compound & space group & case & theory & remark & result \\
\hline
In1 Pd1 Pt1 Zr1 & F-43m & - & r2SCAN & - & nearest-neighbour Pt–In distance 2.85 Å; nearest-neighbour Zr–Pd distance 2.85 Å \\
Ru1 Ta2 & I4/mmm & - & LDA & - & mean density of states in a window of roughly ±0.2 eV centred on EF 0.861 states/eV per atom; Fermi velocity averaged over the Fermi surface 4.022 10⁵ m/s \\
UO2Cl2 (uranyl chloride) & Pnma & chlorine-on-oxygen antisite defect, 4c site (0.3, 0.25, 0.94) & r²SCAN with HSE06 band edges & - & zero-phonon energy for electron capture at a centre of charge +1 1.99 eV; Franck-Condon shift dFC for capture of an electron by a center of charge +1 0.56 eV; average phonon energy ⟨ħω⟩ for electron trapping at a defect of charge +1 61 meV; lower bound on the electron–phonon coupling strength (Huang–Rhys S) for electron capture at defect charge +1 9.1; configuration-coordinate crossing-point barrier for electron capture by the +1 charge state 0.93 eV; PL band maximum ħω_max for radiative capture of a CBM electron in charge state +1 1.44 eV \\
Ag1 O1 Zr3 & Cmcm & - & r2SCAN & - & electron occupation of the 4d subshell per zirconium atom 3.0; normalized first moment of the occupied Zr 4d projected density of states about EF -1.98 eV; electron occupation of the 4d subshell per silver atom 9.6; normalized first moment of the occupied Ag 4d projected density of states about EF -5.54 eV; electron occupation of the 2p subshell per oxygen atom 4.8; normalized first moment of the occupied O 2p projected density of states about EF -7.36 eV \\
H1 I1 Rb2 S1 & P21/m & - & r²SCAN+rVV10 & - & electric field gradient (EFG) Vzz at hydrogen nuclei 2.27 ×10²¹ V/m²; hydrogen electric field gradient (EFG) asymmetry parameter 0.00; absolute value of the nuclear quadrupole coupling constant of hydrogen 0.157 MHz; H NQR frequency ν_NQR (highest line) 0.118 MHz; electric field gradient (EFG) Vzz at sulfur nuclei 19.5 ×10²¹ V/m²; sulfur electric field gradient (EFG) asymmetry parameter 0.04 \\
ZnBeTe2 & I-42d & - & r2SCAN & - & K0 54 GPa \\
Cu2 P2 Th1 & P-3m1 & - & HSE06 & - & calculated smallest direct band-gap energy Eg,dir 0.98 eV; calculated band gap including spin-orbit coupling 0.35 eV; calculated SOC-corrected minimum direct gap 0.96 eV \\
Ga3 O14 Si2 Ta1 Zn3 & P321 & same cell size and shape as Zn3Al3Si2TaO14 & PBE0 & - & calculated electronic band gap 5.53 eV \\
CdSe(110) [F-43m]/KAgO(101) [I4/mmm] junction & - & - & r²SCAN+rVV10 with HSE06 band edges & - & valence band discontinuity ΔEv (positive if higher in CdSe) -0.13 eV; conduction band discontinuity ΔEc (positive if higher in CdSe) -1.70 eV \\
KHg2InS4 & I222 & - & r²SCAN+rVV10 & - & B/G 2.03; longitudinal wave speed cL 2.85 km/s; S-wave velocity VS 1.56 km/s; average sound velocity 1.73 km/s; T_Debye 173 K; amorphous limit of the lattice thermal conductivity 0.37 W/m·K \\
O6 Sb1 Y3 & R-3 & - & r2SCAN & - & K0 143 GPa \\
Ni6Pt5Ge & Immm & - & r2SCAN & - & V/N 13.0 Å³ per atom \\
Nd2 O4 Se1 Si1 & Pbcm & - & r2SCAN & - & bulk modulus −V(∂P/∂V) 111 GPa \\
hexagonal Ti3Sn & - & - & PBEsol+DMFT & - & largest persistent d-electron local moment in the paramagnet 0.268 μB; maximum equal-time d-shell moment 1.693 μB; quasiparticle mass enhancement 1.298 \\
Al2 Ge1 Mn1 & Cmcm & FM state & MS1 & - & total magnetic moment per atom 0.22 μB/atom \\
Si1 Ta7 & P2/m & - & r2SCAN & - & formation enthalpy -0.21 eV per atom \\
Ge1 Se4 Zn2 & I-42m & temperature: 300 K & r2SCAN & - & κ_lat (a axis) 5.6 W/m·K; LTC along the b-axis 5.6 W/m·K; κL,c 9.2 W/m·K \\
1L antimonene supported on Ca2N & - & - & r²SCAN+rVV10 & the sheet didn't stay whole & unrelaxed W_sep 1.75 J/m²; sheet-to-surface distance 2.83 Å; work function Φ of the contact 3.57 eV; vacuum-level shift ΔE_vac upon sheet adsorption 0.153 eV \\
PrYO3/4H-SiC gate stack & - & - & r²SCAN with hybrid band edges & a learned potential made the glass; 4f levels left out & valence band discontinuity ΔEv (positive if higher in 4H-SiC) 2.16 eV \\
Ca3Be6(B3O10)(BO3)2F & P63/m & - & r²SCAN shifted to the HSE06 gap & - & static refractive index n(0) 1.66; ion-clamped dielectric constant 2.75; refractive index at 589 nm 1.67; optical birefringence (λ → ∞) 0.031; birefringence Δn at 589 nm 0.032; Vd 91 \\
Ca6 Nb1 O8 & Fm-3m & - & r2SCAN & - & mean Ca Bader volume 11.9 Å^3; mean Nb Bader volume 10.4 Å^3; mean O Bader volume 16.4 Å^3 \\
Au3 Ti1 Zn2 & P4/mmm & - & LDA & - & total magnetic moment per atom 0.00 μB/atom \\
As6 Ba1 Pt4 & C2/c & - & r²SCAN with spin–orbit coupling & The undoped crystal's own electrons and holes change the coefficient by 10 μV/K or more up to 10¹⁸ per cm³ at 600 K and up to 10¹⁹ at 900 K, and the second set's often at heavier doping and lower temperature too. Those values, of which some even have their sign reversed, hang on the gap, and on giving electrons and holes the same relaxation time. r2SCAN usually makes a gap too narrow. HSE06 gives these bands a gap of 0.64 eV & thermoelectric power of the undoped crystal at room temperature with density-of-states scattering -291 μV K⁻¹; thermoelectric power of the undoped crystal at 600 K with density-of-states scattering -245 μV K⁻¹; thermoelectric power of the undoped crystal at 900 K with density-of-states scattering -207 μV K⁻¹ \\
Pnma Ca3SiO(001) on P21/m HfSe3(001) & - & - & r²SCAN+rVV10 & - & ideal work of separation 1.38 J/m²; minimum interfacial distance 2.96 Å \\